First-principles data

r²SCANh run on CoF₃ (C2/c) finished: band gap by r2SCANh = 2.90 eV
r²SCAN+U run on CaNi(SeO₃)₂ (P2₁/c) finished: density = 4.63 g/cm³
PBEsol run on Ni₂AgSi (Fm3̄m) finished: lowest optical phonon at the zone centre (negative if imaginary) = 175.2 cm⁻¹
r²SCAN+rVV10 with independent particles and r²SCAN+rVV10's gap run on AgAlSe₂ (P4̄m2) finished: electronic permittivity by independent particles = 6.47, spread of the onset of absorption between polarisations = 0.72 eV